Simulation summary

## CaThN2 in R-3m
r2SCAN meta-GGA results
volume of the conventional unit cell (hexagonal axes): 202.0 Å³
number of atoms in the cell: 12

## ClF in P2₁/c
rVV10 results
volume of the conventional unit cell (Z = 4): 146.9 Å³

## Ta3TiW2Pt2 in I4mm
MACE-MPA-0 (machine-learned potential) results
cell volume V: 266.3 Å³
number of formula units Z: 2
volume per atom: 16.64 Å³

## Ca3Co3Fe2O12 in Pm
r2SCAN+U results
unit cell volume: 204.2 Å³
number of atoms in the cell: 20

## Ir₂Mg₂P in P4/mbm
HSEsol results
volume of the conventional unit cell: 156.6 Å³
number of formula units Z: 2

## Zr₂BiRbO₆ in P4/mmm
DFT (PBE) results
conventional cell volume: 145.3 Å³
number of formula units Z: 1

## Cu₂Au₄Ag₄Mn in Cm
r2SCAN meta-GGA results
conventional cell volume (Z = 2): 356.6 Å³
volume per atom: 16.21 Å³

## VInO₄ in I4₁/a
r2SCAN meta-GGA results
conventional cell volume (Z = 4): 262.8 Å³
volume per atom: 10.95 Å³

## TlAgCdTe2 in Pnma
r2SCAN+rVV10 results
volume of the unit cell (Z = 4): 595.8 Å³
volume per atom: 29.79 Å³

## elpasolite FeNaK₂F₆
MACE-MPA-0 (machine-learned potential) results
unit cell volume: 616.8 Å³
number of atoms in the cell: 40

## YCF in C2/m
r2SCAN+rVV10 results
unit cell volume: 173.6 Å³
number of atoms in the cell: 12

## Mn3InC in Pm-3m
DFT (PBEsol) results
unit cell volume: 57.51 Å³
number of atoms in the cell: 5
volume per atom: 11.50 Å³

## In₂Ga₃AsBi₄ in R3m
HSE12s results
cell volume (hexagonal axes, 30 atoms): 977.7 Å³

## ordered Nb₀.₅Ta₀.₅N in P6̄m2
MACE-MPA-0 (machine-learned potential) results
conventional cell volume: 43.34 Å³
number of atoms in the cell: 4

## alpha-InCuSe₂
PET-OMAD-S (machine-learned potential) results
unit cell volume: 385.5 Å³
number of formula units Z: 4
volume per atom: 24.09 Å³

## MgGeP₂ in P3m1
PET-MAD-S 1.6 (machine-learned potential) results
unit cell volume: 90.47 Å³
number of atoms in the cell: 4

## Zn₂SSe in P3m1
DFT (PBEsol) results
unit cell volume: 249.0 Å³
number of formula units Z: 3

## Mo4SSe6Te in Pm
DFT-LDA results
volume of the unit cell: 238.1 Å³
number of formula units Z: 1

## ScAsS₂ in P1
HSE06 hybrid DFT results
cell volume: 193.0 Å³
number of atoms in the cell: 8

## CdPd₂Yb₂ in P4/mbm
r2SCAN meta-GGA results
unit cell volume: 216.9 Å³
number of formula units Z: 2

## InB₅N₅P in P3m1
rev-vdW-DF2 results
unit cell volume: 118.9 Å³
number of atoms in the cell: 12

## hcp Hf
MACE-MPA-0 (machine-learned potential) results
conventional cell volume: 44.85 Å³
number of atoms in the cell: 2

## Co₉V₂Ti in R3m
DFT (PBE) results
cell volume (hexagonal axes): 396.7 Å³
number of atoms in the cell: 36

## MoSSe in P63mc
DFT-LDA results
cell volume: 108.1 Å³
number of atoms in the cell: 6
volume per atom: 18.01 Å³

## CdZn3Te4 in P3m1
WC results
unit-cell volume: 234.4 Å³
number of formula units Z: 1

## ZrKCsF₆ in F4̄3m
r2SCAN meta-GGA results
cell volume: 792.0 Å³
number of atoms in the cell: 36

## NbAgS₂ in R3m
r2SCAN+rVV10 results
volume of the conventional unit cell (hexagonal axes, Z = 3): 216.6 Å³
volume per atom: 18.05 Å³

## Ti3O5 in C2/m
PET-OMat-S (machine-learned potential) results
unit cell volume (Z = 4): 355.0 Å³

## Sn₈AuPd in P2/c
r2SCAN meta-GGA results
cell volume V: 496.8 Å³
number of formula units Z: 2

## IrAgNiCo in Pmm2
r2SCAN meta-GGA results
volume of the unit cell (4 atoms): 54.76 Å³

## Ti₄Hf₄C₅ in C2/m
DFT (PBEsol) results
conventional cell volume (Z = 2): 350.2 Å³

## NiAs-type TiS
DFT (PBE) results
unit-cell volume: 59.46 Å³
number of formula units Z: 2